[r²SCAN+rVV10] monoclinic B2S2O9 (C2, #5), (001)-plane biaxial strain: +1.5%: computed lowest direct bandgap = 7.969 eV
[r2SCAN meta-GGA] orthorhombic Ba3Y2MoO9 (Immm, #71): minimum Mo–O interatomic distance = 1.92 Å, minimum Y–O interatomic distance = 2.10 Å, minimum Ba–O interatomic distance = 2.86 Å
[r²SCAN, from the optical spectrum] rhombohedral Li2BaEr4Te6 (R3m, #160): intraband plasma frequency = 3.03 eV
[r2SCAN meta-GGA] TiRu2Ga2 (I4/mmm): crystallographic density Dx = 9.18 g/cm3, energy relative to competing phases = 5 meV/atom, crystal binding energy relative to isolated atoms = 5.20 eV atom⁻¹, DOS(EF) = 0.02 per eV per atom
[r2SCAN meta-GGA] orthorhombic dinickel silicide (Pnma, #62), isolated Sr solute atom (remark: it replaces Si; with a chemical potential of -1.27 eV for the replaced atom): heat of solution ΔH_sol from the pure element = 3.33 eV
[r2SCAN meta-GGA] orthorhombic ScMgCo (Cmcm, #63) (remark: metallic, and in good metals electrons carry most of the heat): Pugh's ratio B/G = 1.69, longitudinal wave speed cL = 5.37 km/s, S-wave velocity VS = 3.09 km/s, average elastic wave velocity vm = 3.43 km/s, Debye temperature = 384 K, κph,min = 0.91 W m⁻¹ K⁻¹
[rev-vdW-DF2] alpha-carbon monoxide, pressure: 0.5 GPa: computed energy gap = 5.64 eV
[rMS-RPBEl] trigonal Ba3Sc2ZrO9 (P-3m1, #164), (11-20)-plane biaxial strain: +1.5%: density of states within about 0.4 eV of the Fermi energy = 0.798 states/eV per atom